## C11b molybdenum digermanide
DFT (r2SCAN) results
volume of the conventional unit cell (6 atoms): 90.24 Å³

## CdZnTeS (space group Cc)
hybrid DFT (HSE06) results
unit cell volume: 430.2 Å³
number of formula units Z: 4
volume per atom: 26.89 Å³